ZnGaSnSb3 (Imm2) / r2SCAN+rVV10 / states at Fermi level with spin-orbit coupling: 0.005 per eV per atom
Ca5PtAg2 (Pbam) / r2SCAN / states at Fermi level with spin-orbit coupling: 0.54 per eV per atom
Sc4TiTa3N8 (R-3m) / r2SCAN / states at Fermi level with spin-orbit coupling: 0.34 per eV per atom / cohesive energy with spin-orbit coupling: 6.91 eV/atom
Pd12In3Sn (P4/mmm) / r2SCAN / states at Fermi level with spin-orbit coupling: 0.68 per eV per atom
HgSnAs2 (I-42d) / r2SCAN+rVV10 / states at Fermi level with spin-orbit coupling: 0.005 per eV per atom
Sr2BiZnO5 (Cmc2_1) / r2SCAN / states at Fermi level with spin-orbit coupling: 0.20 per eV per atom
Tl2Ba4Cu2HgO10 (I4/mmm) / r2SCAN / states at Fermi level with spin-orbit coupling: 0.04 per eV per atom
Hf2MoZn (P4/mmm) / r2SCAN / states at Fermi level with spin-orbit coupling: 0.88 per eV per atom
Gd3Mg3HgIn2 (P-62m) / r2SCAN / states at Fermi level with spin-orbit coupling: 0.41 per eV per atom
SnGeTe2 (R-3m) / r2SCAN+rVV10 / states at Fermi level with spin-orbit coupling: 0.002 per eV per atom
NiPdAuZn (F-43m) / r2SCAN / states at Fermi level with spin-orbit coupling: 0.51 per eV per atom
TiPt2 (Immm) / r2SCAN / states at Fermi level with spin-orbit coupling: 0.56 per eV per atom / cohesive energy with spin-orbit coupling: 5.90 eV/atom
Ni2IrSn4 (R-3m) / r2SCAN / states at Fermi level with spin-orbit coupling: 0.37 per eV per atom
Zr10CuSn7 (P-31m) / r2SCAN / states at Fermi level with spin-orbit coupling: 0.56 per eV per atom
Hf2MnAl (P4/mmm) / r2SCAN / states at Fermi level with spin-orbit coupling: 0.22 per eV per atom / cohesive energy with spin-orbit coupling: 4.96 eV/atom
LaIrAl3 (I4mm) / r2SCAN / states at Fermi level with spin-orbit coupling: 0.56 per eV per atom / cohesive energy with spin-orbit coupling: 4.95 eV/atom